First-principles data

Within an independent-particle absorption spectrum (r2SCAN+rVV10, shifted to HSE06's gap), NaNbTe2 in P63/mmc (gap: HSE06, wavelength: 1064, thickness: 500) is found to have a computed optical absorption edge minus bandgap of 0.31 eV and a spread in the absorption edge across light polarizations of 0.45 eV.
Within an independent-particle absorption spectrum (r2SCAN+U, shifted to HSE06's gap), chromium vanadate in I41md (gap: HSE06, wavelength: 589, thickness: 500) is found to have a computed optical absorption edge minus bandgap of 0.43 eV, a spread in the absorption edge across light polarizations of 0.00 eV, an α at λ = 589 nm of 28.54 per μm, a maximum theoretical power conversion efficiency (PCE) of a solar absorber layer 500 nm thick of 19.4 %, a refractive index at a wavelength of 589 nm of 3.65 and a birefringence at 589 nm of 0.626.
Within an independent-particle absorption spectrum (r2SCAN+rVV10, shifted to HSE06's gap), PbSn3O8 in Pmn21 (gap: HSE06, wavelength: 450, thickness: 500) is found to have a computed optical absorption edge minus bandgap of 0.63 eV, a refractive index at a wavelength of 450 nm of 2.20 and a birefringence at 450 nm of 0.210.
Within an independent-particle absorption spectrum (r2SCAN+rVV10, shifted to HSE06's gap), Rb2ZrTe2Se in Cmc21 (gap: HSE06, wavelength: 589, thickness: 500) is found to have a computed optical absorption edge minus bandgap of 0.04 eV, a spread in the absorption edge across light polarizations of 1.08 eV, an α at λ = 589 nm of 13.46 per μm, a maximum theoretical power conversion efficiency (PCE) of a solar absorber layer 500 nm thick of 25.2 %, a refractive index at a wavelength of 589 nm of 2.20 and a birefringence at 589 nm of 0.208.